formula, symmetry, case, functional, substitutional energy [eV]
monoclinic Ba2OFAt, "C2/m, No. 12", "K at the Ba position (5-fold site), 1 in every 12 substituted", PBEsol, 3.92